HfSi2(021)/In4Sn3O12(001) interface | r2SCAN+rVV10 | shortest distance across 1.66 Å | interface dipole -0.27 eV